Computed values

[r2SCAN+rVV10] Rb₂HgAsI₆ [Fm-3m, No. 225]: total magnetic moment = 0.00 μB/formula unit
[PBE+U] Sr₅NiV₄O₁₄ [P1, No. 1] (remark: another spin order may be lower): net magnetic moment = 6.0 μB/formula unit
[HISS] HfMnIrRh [F-43m, No. 216]: magnetic moment = 5.01 μB per formula unit
[r2SCAN meta-GGA] SrMnCoAs₂ [I-4m2, No. 119]: net magnetic moment = 0.00 μB per formula unit
[r2SCAN+rVV10] NaAg₂SbS₄ [I222, No. 23]: magnetic moment = 0.00 μB per formula unit
[PBEsol+SOC] CrNi₆Pb [P4/mmm, No. 123] (remark: another spin order may be lower): net moment = 1.79 μB/formula unit
[vdW-DF-cx] TlBi₂O₄Br [P4/mmm, No. 123]: net magnetic moment = 0.00 μB per formula unit
[r2SCAN meta-GGA] Ta₄AsSe [P4mm, No. 99]: magnetic moment = 0.00 μB/formula unit
[HSE06 hybrid DFT] Ba₂Cu₂Cr₂Te₅S [Pm, No. 6] (remark: another spin order may be lower): magnetic moment = 6.0 μB per formula unit
[DFT (PBEsol)] Fe₅Al₃ [Immm, No. 71] (remark: another spin order may be lower): net magnetic moment = 0.60 μB per formula unit
[AM05] Co₈Al₃C [P422, No. 89] (remark: another spin order may be lower): net magnetic moment = 8.08 μB per formula unit
[r2SCAN+rVV10] CsNaLi₆Si₈O₂₀ [Pm, No. 6]: total magnetic moment = 0.00 μB/formula unit
[HSEsol] CsNaTe [P4/nmm]: total magnetic moment = 0.00 μB/formula unit
[r2SCAN meta-GGA] LiAl₄B₃ [P-3m1, No. 164]: net moment m per formula unit = 0.00 μB
[r2SCAN meta-GGA] CsBaInBr₄ [Imma, No. 74]: net moment = 0.00 μB/formula unit
[optB86b-vdW] zirconium molybdate [C2/m, No. 12]: total spin moment = 0.00 μB/formula unit